When triclinic SrCrTiO<sub>6</sub> (space group P-1, No. 2) is calculated with r2SCAN, the unit cell volume (72 atoms) is 973.4 Å³ and the volume per atom is 13.52 Å³.
We ran r2SCAN+rVV10 on monoclinic YBiIrSe<sub>5</sub> (space group C2/m, No. 12) and found that its unit cell volume (32 atoms) is 757.8 Å³.